Within r2SCAN, Sn18CuHf36P17 [P-3m1] is found to have a unit cell volume of 1476 Å³ and a number of atoms in the cell of 72.

Within r2SCAN, SnIn3Rh2 [Fmm2] is found to have a volume of the unit cell of 475.9 Å³ and a number of formula units Z of 4.

Within r²SCAN+D3(BJ)-ATM, normal spinel Al2MgO4 is found to have a unit cell volume of 524.9 Å³ and a number of formula units Z of 8.

Within PET-OMat-S (machine-learned potential), Co4YSrC4 [F222] is found to have a conventional cell volume (Z = 4) of 463.8 Å³ and a volume per atom of 11.60 Å³.

Al3Ga2P5 [R3m] was studied in PET-OMAD-S (machine-learned potential), where its conventional cell volume (hexagonal axes) equals 609.7 Å³ and its number of formula units Z equals 3.

GaCdPS [R3m] was studied in r2SCAN, where its unit cell volume (hexagonal axes, 12 atoms) equals 270.0 Å³ and its volume per atom equals 22.50 Å³.

Ga3AsSb2 [P3m1] was studied in PBE, where its volume of the conventional unit cell equals 335.4 Å³ and its number of atoms in the cell equals 12.

Within r2SCAN, Sc2GeTe [R-3m] is found to have a conventional cell volume (hexagonal axes) of 280.7 Å³ and a number of atoms in the cell of 12.

Pd4LuLaBa2P4 [C2/m] was studied in HSE06, where its conventional cell volume (24 atoms) equals 523.8 Å³ and its volume per atom equals 21.83 Å³.

Within MACE-MPA-0 (machine-learned potential), Pb2Ge5Si5 [Pm] is found to have a cell volume of 297.1 Å³, a number of atoms in the cell of 12 and a volume per atom of 24.76 Å³.

PbSbF7 [P21] was studied in r2SCAN, where its cell volume (Z = 2) equals 316.8 Å³.

AlScO3 perovskite [Pnma] was studied in MACE-MPA-0 (machine-learned potential), where its unit cell volume (20 atoms) equals 190.9 Å³.

Within rev-vdW-DF2, Ge2SbGaTe5 [P3m1] is found to have a cell volume (Z = 1) of 255.5 Å³ and a volume per atom of 28.39 Å³.

Within r²SCAN+rVV10, CsCuSe2 [Cmcm] is found to have a volume of the unit cell of 605.8 Å³ and a number of formula units Z of 4.

fluorite-type Al2Cu was studied in r²SCAN+rVV10, where its volume of the unit cell (12 atoms) equals 187.6 Å³.

Within PBEsol, Sr16Ni13H48 [Fm-3m] is found to have a unit cell volume of 3095 Å³, a number of atoms in the cell of 308 and a volume per atom of 10.05 Å³.